Formula	Space group	Case	Method	Remark	Result
Y₃CoAl₃Si₂	#189	-	DFT-r2SCAN	-	absorption cross section per particle volume (C_abs/V) for a small sphere immersed in water, 400 to 700 nm 10 μm²/μm³; absorption cross section per particle volume (C_abs/V) for a small sphere immersed in water, 700 to 1350 nm 3.7 μm²/μm³
K₂PbO₃	#36	-	DFT-r2SCAN	-	frequency of the strongest IR mode 365 1/cm; intensity of the strongest IR band 739 km/mol; total IR intensity 2437 km/mol; highest polar longitudinal optical phonon frequency 617 1/cm
NbRhNi	Amm2	-	DFT-r2SCAN	-	formation energy -0.4 eV per atom
BaGa₂Te₂S₂	#66	600 K	r²SCAN+rVV10	-	phonon frequency at 50% of cumulative κ_lat (grain size 100 nm) 42 1/cm; phonon frequency at 90% of cumulative κ_lat (grain size 100 nm) 174 1/cm
La2SnBr2	R-3m	+2% biaxial strain in the (0001) plane, other dimensions held	rVV10	-	strain energy per atom 6.777 meV per atom; ⟨σ_∥⟩ (tension positive) 1.445 GPa
Fe₃Pt₄Ag	#123	-	DFT-r2SCAN	-	density 15.13 g cm⁻³; signed distance to the hull of all other phases (positive above) 14 meV per atom; cohesive energy 5.22 eV per atom; density of states at the Fermi level 0.61 per eV per atom
ordered Mg₀.₅Cd₀.₂₅Zn₀.₂₅S	#160	-	MGGAC	-	orientationally averaged effective hole mass (harmonic average) 1.071 mₑ
Cs₂Ga₂O(BO₃)₂	#14	-	DFT-r2SCAN	-	energy above hull (E_hull) 0.0 meV per atom; cohesive energy 5.35 eV per atom; density 4.22 g cm⁻³
LaRu2Cu2C	P4/mmm	-	PET-OMAD-S (machine-learned potential)	-	Hill-averaged shear modulus G_H 57.62 GPa; polycrystalline Young's modulus (Hill) 154.8 GPa; C11 343.4 GPa; C12 99.70 GPa; C13 97.07 GPa; C33 233.1 GPa
h-BN	-	Al interstitial defect (Alᵢ), in the growth limit that most favours this defect	r²SCAN+rVV10 with HSE06 band edges	further charges may be stable	formation energy (charge +3, Fermi level at VBM) -0.41 eV; formation energy (charge +2, Fermi level at VBM) 1.39 eV; formation energy (charge +1, Fermi level at VBM) 2.85 eV; formation energy (charge 0, Fermi level at VBM) 6.84 eV; formation energy (charge -1, Fermi level at VBM) 11.60 eV; formation energy (charge -2, Fermi level at VBM) 16.88 eV
Pd₂Au₈In	#12	-	DFT-r2SCAN	-	In 5p orbital occupancy per atom 2.4; E_F-referenced center of mass of the occupied In 5p partial DOS -4.55 eV
Nb₄InC₂P	#187	-	DFT-r2SCAN	-	rigidity modulus 110 GPa; E 277 GPa; Poisson's ratio σ 0.25; density 7.60 g cm⁻³; bulk modulus of elasticity 187 GPa; universal anisotropy index A^U 0.31
Rb3TaTe2Se2	Fmm2	-	r²SCAN+rVV10 shifted to the HSE06 gap	-	computed E_onset − E_g 0.03 eV; photon energy at which the direct absorption coefficient reaches 10 μm⁻¹ 2.86 eV; direct absorption coefficient at 589 nm 0.00 per μm; theoretical maximum power conversion efficiency of a 0.5 μm thick solar cell from direct absorption 13.5 %
Cs₂PtBr₂Cl₂	#25	-	r²SCAN+rVV10	-	energy above hull (E_hull) 60 meV per atom; cohesive energy 3.37 eV per atom; density 4.33 g cm⁻³; formation energy per atom including spin-orbit coupling -1.469 eV per atom
CaScO(AsO4)	C2/c	(110) surface, ending in O over CaOAs, from the bulk band edges	DFT-r2SCAN	-	E_vac − E_VBM 7.2 eV
ZrFe₂Sn	#225	-	DFT-PBEsol	doubtful: two programs disagree under PBEsol	optical reflectivity at a wavelength of 589 nm 45.32 %; imaginary refractive index (589 nm) 2.249